First-principles data

Calculations on Pd3Nb6S16Br2 (space group P1) (middle impurity pair) with DFT-r2SCAN (remark: doubtful: it includes the strain energy of another functional's geometry) yield a pair binding energy (negative = bound) of -0.187 eV. With DFT-r2SCAN, we obtain for LaAm5N6 (space group C2/m) a plasma energy of 1.54 eV, an rms Fermi velocity ⟨v_F²⟩^(1/2) of 1.35 ×10⁵ m/s, a ρλ of 30.3 ×10⁻¹⁶ Ω m², a min. plasma freq. of 1.47 eV, a plasma frequency along the direction where it is highest of 1.64 eV and a resistivity scaling figure of merit ρλ for the best axis of 27.3 ×10⁻¹⁶ Ω m². With DFT (LDA), we obtain for NiCoPd3Al (space group P-6m2) a magnetic moment of 0.39 μB per atom. Calculations on Al4P2AsSb (space group P3m1) with DFT-r2SCAN yield a lowest ω_opt(Γ) (< 0 if imaginary) of 53.93 cm⁻¹. With DFT-r2SCAN, we obtain for Rb2MgFeH6 (space group P-3m1) (at a temperature of 300 K) a cubic anharmonicity of the forces at classical thermal amplitudes as a percentage of the harmonic term of 20. Calculations on a (101)-oriented NbPt3Al2 surface (space group P4/mmm) (slab thickness = 10.9 Å) with EV93 yield a DOS near EF (about ±0.2 eV) of 0.454 states/eV per atom. Calculations on Ba2CoPtN (space group P4/mmm) with DFT-r2SCAN yield an E_form of -0.61 eV atom⁻¹. With DFT-r2SCAN, we obtain for CoFe3O6 (space group R3) an average volume per atom of 9.6 Å³ per atom.